Simulation summary

r²SCAN+U gives TaFeCa2O6 (Fm-3m, No. 225) a unit cell volume (40 atoms) of 485.6 Å³ and a volume per atom of 12.14 Å³.
r²SCAN predicts that Au2Ir2Sc3 (I4/mmm, No. 139) has a unit cell volume (14 atoms) of 242.8 Å³.
r²SCAN+rVV10 predicts that Ru4ThCs3Si2P2 (P4/nmm, No. 129) has a unit cell volume of 817.4 Å³ and a number of atoms in the cell of 24.
GGA-PBEsol predicts that HgGeSb2 (I-42d, No. 122) has a unit cell volume of 496.4 Å³ and a number of atoms in the cell of 16.
r²SCAN-L gives In3AsS2 (C2/m, No. 12) a unit cell volume (12 atoms) of 272.8 Å³ and a volume per atom of 22.73 Å³.
r²SCAN gives Nb4Ta3C2N5 (R3m, No. 160) a unit cell volume (hexagonal axes) of 458.8 Å³ and a number of atoms in the cell of 42.
r²SCAN+rVV10 gives C9H12Cl2CuN4 (P-1, No. 2) a unit cell volume of 566.2 Å³, a number of atoms in the cell of 56 and a volume per atom of 10.11 Å³.
r²SCAN gives LuCo3P2 (Pmmn) a unit cell volume (36 atoms) of 451.4 Å³.